Formula; Symmetry; Functional; Cell volume (24 atoms) [Å³]
Co1 Sc1 Sn1; Fmmm; PBEsol; 413.4